Simulation summary

Task: estimate the r2SCAN+rVV10 result for CsScGeS3 (P21/m).
Answer: rms displacement along one axis at 298 K (Cs) 0.149 Å, rms displacement along one axis at 298 K (Sc) 0.100 Å, rms displacement along one axis at 298 K (Ge) 0.112 Å and rms displacement along one axis at 298 K (S) 0.104 Å

Task: estimate the hybrid DFT (HSE06) result for CsC2O2 (C2/m).
Answer: calculated least direct gap 4.32 eV and calculated band gap with spin-orbit coupling 4.21 eV